{"formula": "Cs2RbPtO2 (cesium rubidium platinum oxide)", "sg": "Pnnm", "xc": "r2SCAN+rVV10", "electron density of states mass [m_e]": 9.9, "effective density of conduction states at 300 K [per cm³]": 7.8e+20, "distance to the next conduction band of its spin [eV]": 0.00, "hole mass [m_e]": 7.4, "hole density of states mass [m_e]": 9.1, "effective density of valence states at 300 K [per cm³]": 6.9e+20}
{"formula": "Li6Po2Se", "sg": "I4/mmm", "xc": "r²SCAN", "electron density of states mass [m_e]": 0.71, "effective density of conduction states at 300 K [per cm³]": 1.5e+19, "distance to the next conduction band [eV]": 0.49, "hole mass [m_e]": 0.65, "hole density of states mass [m_e]": 2.1, "effective density of valence states at 300 K [per cm³]": 7.5e+19}
{"formula": "As2CrCsO8", "sg": "C2/m", "xc": "r2SCAN+U", "electron density of states mass [m_e]": 3.7, "effective density of conduction states at 300 K [per cm³]": 1.8e+20, "distance to the next conduction band of its spin [eV]": 0.13, "distance to the conduction bottom of the other spin [eV]": 1.46, "hole mass [m_e]": 3.9, "hole density of states mass [m_e]": 4.8}
{"formula": "Br5GeLiRb2", "sg": "Cmc21", "xc": "r2SCAN+rVV10", "electron density of states mass [m_e]": 1.8, "effective density of conduction states at 300 K [per cm³]": 6e+19, "distance to the next conduction band [eV]": 0.03, "hole mass [m_e]": 1.5, "hole density of states mass [m_e]": 2.2, "effective density of valence states at 300 K [per cm³]": 8.4e+19}
{"formula": "Pb2ZrTiO6 (PZT 50/50)", "sg": "P4mm", "xc": "r²SCAN", "electron density of states mass [m_e]": 2.2, "effective density of conduction states at 300 K [per cm³]": 8e+19, "distance to the next conduction band [eV]": 0.70, "hole mass [m_e]": 0.60, "hole density of states mass [m_e]": 1.0, "effective density of valence states at 300 K [per cm³]": 2.7e+19}
{"formula": "C12H14B2F8N2", "sg": "P21/c", "xc": "r2SCAN+rVV10", "electron density of states mass [m_e]": 16, "effective density of conduction states at 300 K [per cm³]": 1.7e+21, "distance to the next conduction band [eV]": 0.00, "hole mass [m_e]": 4.7, "hole density of states mass [m_e]": 5.3, "effective density of valence states at 300 K [per cm³]": 3e+20}
{"formula": "Cs3AgCd2Br8", "sg": "P-3m1", "xc": "r2SCAN+rVV10", "electron density of states mass [m_e]": 0.37, "effective density of conduction states at 300 K [per cm³]": 5.6e+18, "distance to the next conduction band [eV]": 1.21, "hole mass [m_e]": 2.8, "hole density of states mass [m_e]": 9.2, "effective density of valence states at 300 K [per cm³]": 7e+20}
{"formula": "Na3TmY2S6 (sodium thulium yttrium sulfide)", "sg": "C2/m", "xc": "r²SCAN", "electron density of states mass [m_e]": 1.4, "effective density of conduction states at 300 K [per cm³]": 4.3e+19, "distance to the next conduction band [eV]": 0.41, "hole mass [m_e]": 1.0, "hole density of states mass [m_e]": 2.0, "effective density of valence states at 300 K [per cm³]": 7.2e+19}
{"formula": "Cs3Eu2Cl9 (cesium europium chloride)", "sg": "P-3m1", "xc": "r2SCAN+rVV10", "electron density of states mass [m_e]": 3.1, "effective density of conduction states at 300 K [per cm³]": 1.4e+20, "distance to the next conduction band of its spin [eV]": 0.15, "distance to the conduction bottom of the other spin [eV]": 4.04, "hole mass [m_e]": 3.0, "hole density of states mass [m_e]": 3.5}
{"formula": "C22H16O2", "sg": "Pc", "xc": "r2SCAN+rVV10", "electron density of states mass [m_e]": 5.7, "effective density of conduction states at 300 K [per cm³]": 3.4e+20, "distance to the next conduction band [eV]": 0.02, "hole mass [m_e]": 2.2, "hole density of states mass [m_e]": 2.4, "effective density of valence states at 300 K [per cm³]": 9.5e+19}
{"formula": "Cs3ScNp2S6 (cesium scandium neptunium sulfide)", "sg": "C2/m", "xc": "r2SCAN+rVV10", "electron density of states mass [m_e]": 1.3, "effective density of conduction states at 300 K [per cm³]": 3.6e+19, "distance to the next conduction band of its spin [eV]": 0.13, "hole mass [m_e]": 1.4, "hole density of states mass [m_e]": 2.1, "effective density of valence states at 300 K [per cm³]": 7.9e+19}
{"formula": "K2NaCrF6 (potassium sodium chromium fluoride)", "sg": "Fm-3m", "xc": "r2SCAN+U", "electron density of states mass [m_e]": 4.1, "effective density of conduction states at 300 K [per cm³]": 2.1e+20, "distance to the next conduction band of its spin [eV]": 0.19, "distance to the conduction bottom of the other spin [eV]": 0.85, "hole mass [m_e]": 13, "hole density of states mass [m_e]": 21}